Crystal	Space group	Case	Method	Theoretical smallest direct gap [eV]
CsRbNaAlH6	No. 216	-1% biaxial strain in the (001) plane	HISS	4.197